Computed values

Compound	Symmetry	System	Method	Remark	Result
RuNi₂Zn₃	P4/mmm, No. 123	-	r²SCAN	-	density of states within about 0.2 eV of the Fermi level 0.780 states/eV per atom
B19 VPt	-	-	HSE	-	density of states within about 0.2 eV of the Fermi level 0.746 states/eV per atom; mean Fermi velocity 4.168 10⁵ m/s
Zr₃Ti₃Ga₂P	P-62m, No. 189	-	HSE	-	density of states within about 0.2 eV of the Fermi level 0.440 states/eV per atom
CaRhNiGa₂	I-4m2, No. 119	-	HSEsol	-	density of states within about 0.2 eV of the Fermi level 0.327 states/eV per atom
Ti3LiAl2	Cmmm	-	r2SCAN+SOC	-	density of states within about 0.2 eV of the Fermi level 0.929 states/eV per atom
Mg₂AgAuO₄	Cmmm, No. 65	-	MS1	-	density of states within about 0.2 eV of the Fermi level 0.375 states/eV per atom
ZrNbSe₄	P2/m, No. 10	2D sheet, 1 layer	r2SCAN+D3(BJ)	-	density of states within about 0.2 eV of the Fermi level 0.432 states/eV per atom
Mo2TiS3Se3	R3	-	MS-B86bl	-	density of states within about 0.2 eV of the Fermi level 0.429 states/eV per atom
RhZnSn	F-43m, No. 216	-	HSE	-	density of states within about 0.2 eV of the Fermi level 0.411 states/eV per atom; mean Fermi velocity 10.39 10⁵ m/s
LaPdAuSn₂(010) slab	P2₁/m, No. 11	4.6 Å film	r²SCAN	-	density of states within about 0.2 eV of the Fermi level 0.751 states/eV per atom
Ta₂CoRu₅	I4/mmm, No. 139	at 3 GPa	HSE	-	density of states within about 0.2 eV of the Fermi level 0.838 states/eV per atom
Sn₄CGe₃	P3m1, No. 156	+1.8% shear strain between [0001] and [1-100]	HSE	doubtful	density of states within about 0.2 eV of the Fermi level 0.094 states/eV per atom
Ti₂FeIr₂PdAl₂	P-4m2, No. 115	-2% biaxial strain in the (001) plane	AM05	-	density of states within about 0.2 eV of the Fermi level 0.496 states/eV per atom; spin polarisation near the Fermi level 8.19 %; largest spin moment on one atom 0.601 μB
MoHfTaC3	Imm2	-	r²SCAN	-	density of states within about 0.2 eV of the Fermi level 0.374 states/eV per atom; Drude plasma energy (mean over directions) 5.536 eV; resistivity times mean free path, ρλ (mean over directions) 9.796 10⁻¹⁶ Ω m²
MoIr	R-3m	-	GGA-PBEsol	-	density of states within about 0.2 eV of the Fermi level 0.807 states/eV per atom; mean Fermi velocity 6.380 10⁵ m/s; energy relative to the Pmma structure 219.0 meV/atom
Au3Cd	I4/mmm	+2% uniaxial strain along [110], other dimensions held	r²SCAN	-	density of states within about 0.2 eV of the Fermi level 0.279 states/eV per atom; mean Fermi velocity 13.86 10⁵ m/s; energy relative to the unstrained cell 3.283 meV/atom; uniaxial stress, positive in tension 2.894 GPa